Computed values

crystal  space group  system  functional  linear specific heat coefficient γ [mJ/(mol K²)]
TaV2 Laves phase  Fd-3m  (111) plane strained biaxially by -1.6%  PBEsol+DMFT  13.950
tetragonal Ti2FeIr2PdAl2  P-4m2  -  PBEsol+DMFT  19.960
Co5Pd  P-6m2  -  PBEsol+DMFT  93.78
tetragonal MnAl2B2  P4/mbm  -  PBEsol+DMFT  25.955
rhombohedral BaPd4O8  R-3m  lattice fixed to that of BaNi4O8  PBEsol+DMFT  33.11
tetragonal Y2PdCu3Ga4  P-4m2  -  PBEsol+DMFT  11.68
trigonal Hf2Nb2VN5  P3m1  -  PBEsol+DMFT  10.76
cubic RuNi3Al4  Im-3m  -  PBEsol+DMFT  10.328
Zr4HfCrN6  C2/m  -  PBEsol+DMFT  37.25
trigonal TiMoCo  P3m1  -  PBEsol+DMFT  14.313
orthorhombic SrFeN2  Cmce  (100) plane strained biaxially by +2.25%  PBEsol+DMFT  13.136
tetragonal NbNi2Al  P4/mmm  (110) facet, thickness t = 5.9 Å  PBEsol+DMFT  8.648
rutile VO2  P4_2/mnm  +3.38% shear deformation between [110] and [001]  PBEsol+DMFT  20.883
hexagonal SmNi3B2  P6/mmm  -  PBEsol+DMFT  10.860
MAX-phase Ti2GaN  -  -  PBEsol+DMFT  4.876
tetragonal PdCuSbO  P4/nmm  lattice fixed to that of PdCuAsO  PBEsol+DMFT  5.860